Simulation summary

r²SCAN with HSE06 band edges run on monoclinic ordered Sc0.25Al0.75N (Cm), Zr atom occupying a Sc lattice site (Zr_Sc) (remark: further charges may be stable) finished: zero phonon line (hole capture at charge 0) = 4.06 eV, relaxation energy (hole capture at charge 0) = 0.81 eV, mean phonon energy (hole capture at charge 0) = 72 meV, lower bound on the Huang Rhys factor (hole capture at charge 0) = 11.2, classical barrier to nonradiative capture (hole capture at charge 0) = 3.28 eV, emission peak if radiative (hole capture at charge 0) = 3.25 eV
r²SCAN+rVV10 with HSE06 band edges run on hexagonal GaNa3K6Sb4 (P63/mmc), missing K atom (v_K) (remark: further charges may be stable) finished: zero phonon line (electron capture at charge 0) = 0.82 eV, relaxation energy (electron capture at charge 0) = 0.51 eV, mean phonon energy (electron capture at charge 0) = 15 meV, lower bound on the Huang Rhys factor (electron capture at charge 0) = 32.8, classical barrier to nonradiative capture (electron capture at charge 0) = 0.05 eV
r²SCAN with HSE06 band edges run on Bi25GaO39 (P1), Ga on Bi's site, site 1a at 0.25 0.07 0.58 (remark: further charges may be stable) finished: zero phonon line (hole capture at charge -2) = 2.49 eV, relaxation energy (hole capture at charge -2) = 0.81 eV, mean phonon energy (hole capture at charge -2) = 45 meV, lower bound on the Huang Rhys factor (hole capture at charge -2) = 17.9, classical barrier to nonradiative capture (hole capture at charge -2) = 0.87 eV, emission peak if radiative (hole capture at charge -2) = 1.68 eV
r²SCAN with HSE06 band edges run on monoclinic Ti6Li2O13 (C2/m), missing O atom (v_O), site 4i at 0.16 0 0.9 (remark: further charges may be stable) finished: zero phonon line (hole capture at charge +1) = 3.72 eV, relaxation energy (hole capture at charge +1) = 0.97 eV, mean phonon energy (hole capture at charge +1) = 83 meV, lower bound on the Huang Rhys factor (hole capture at charge +1) = 11.7, classical barrier to nonradiative capture (hole capture at charge +1) = 1.95 eV, emission peak if radiative (hole capture at charge +1) = 2.75 eV